When V migration by the vacancy mechanism in V6C5 [P3112] (path: the easiest that leads in all three directions) is calculated with r2SCAN on a learned potential's paths, the E_m (3D) is 4.96 eV.